First-principles data

In1 La1 Pd2 (R-3m, #166)
functional: vdW-DF-cx
electronic DOS in a window of about ±0.2 eV centered on the Fermi energy: 0.541 states/eV per atom
Fermi velocity averaged over the Fermi surface: 5.766 10⁵ m/s

N1 Np1 Os1 P1 (P4/nmm, #129)
functional: DFT-r2SCAN
number of 6d electrons per neptunium atom in filled states: 1.8
occupied Np 6d band centre relative to EF: -3.81 eV
number of 5f electrons per neptunium atom in filled states: 3.9
occupied Np 5f band centre relative to EF: -1.17 eV
number of 5d electrons per osmium atom in filled states: 7.1
occupied Os 5d band centre relative to EF: -3.16 eV

Ac1 Am1 N2 (R-3m, #166)
functional: DFT-r2SCAN
real part of the dielectric function at 633 nm: 5.4
dielectric loss factor ε″ at 633 nm wavelength: 6.1

Bi2 K4 O5 (P-1, #2)
functional: HSE06, with r2SCAN's spin-orbit correction
calculated absorber energy bandgap (Eg) in the photodiode: 3.70 eV

Se1 Sn4 Te3 (P2/c, #13)
functional: r2SCAN+rVV10
magnetic moment per atom: 0.00 μB/atom

AgSiTeO6 (C2/c), (110) surface, ending in Si over 2 O (out of TeO2), O, O, Te (out of TeO2) and Ag2O4
functional: DFT-r2SCAN
unoccupied surface-state depth (Ec − Ess): 0.41 eV
average surface stress (fxx + fyy)/2 (positive in tension): -0.4 N/m

Cr5 Mn1 Ta6 (Immm, #71)
functional: DFT-r2SCAN
ħω_p: 5.62 eV
r.m.s. Fermi speed: 5.04 ×10⁵ m/s
ρ·λ: 8.52 ×10⁻¹⁶ Ω m²
ħω_p,min: 5.30 eV
ωp,max: 6.07 eV
ρλ along the most favorable axis: 7.13 ×10⁻¹⁶ Ω m²

Ge2 Pd2 Y1 (I4/mmm, #139), neutral Pd vacancy (VPd), in the palladium-rich limit
functional: DFT-r2SCAN
formation energy before relaxation: 1.50 eV
ΔM_net: 0.0 μB

S1 Se2 Te1 Zn4 (Pmm2, #25), at 2 gigapascals
functional: DFT-PBEsol
remark: doubtful
harmonic mean of the directional hole effective masses: 0.421 m₀

La2 N1 Ni1 Sn1 (P2_1/m, #11)
functional: DFT-r2SCAN
second-order elastic constant C11: 115 GPa
second-order elastic constant C12: 59.7 GPa
second-order elastic constant C13: 41.5 GPa
second-order elastic constant C22: 118 GPa
second-order elastic constant C23: 69.9 GPa
second-order elastic constant C33: 119 GPa

Sb1 Sn1 V2 (Pmma, #51), superlattice with 2/2 periodicity
functional: DFT-r2SCAN
cell volume per atom: 19.5 A^3/atom

wurtzite-stannite Cu2HgSiSe4
functional: DFT-r2SCAN
cell volume per atom: 22.5 A^3/atom

Al2 Be2 Mg1 N4 (P-3m1, #164)
functional: DFT-HSE06
calculated Eg^dir: 4.08 eV

In3GaAs2Sb2 (C2/m), (100) surface, 13.4 Å film
functional: DFT (LDA)
electron work function: 4.17 eV

P1 S1 Sm1 (Pnma, #62)
functional: DFT-r2SCAN
maximum phonon frequency: 430 cm-1
DOS-weighted average phonon frequency ωav: 211 cm-1
Debye temperature from the first moment of the phonon density of states: 404 K
maximum phonon gap width Δω_max: 47 cm-1
vibrational zero-point energy: 39.2 meV atom⁻¹
specific heat cv at 298 K: 0.317 J g⁻¹ K⁻¹

CaAu2Ge2 (I4/mmm)
functional: DFT-r2SCAN
F_vib including zero-point energy at 50 K: 19 meV atom⁻¹
F_vib including zero-point energy at 100 K: 10 meV atom⁻¹
F_vib including zero-point energy at 200 K: -20 meV atom⁻¹
F_vib including zero-point energy at 298 K: -63 meV atom⁻¹
F_vib including zero-point energy at 600 K: -236 meV atom⁻¹
F_vib including zero-point energy at 1000 K: -526 meV atom⁻¹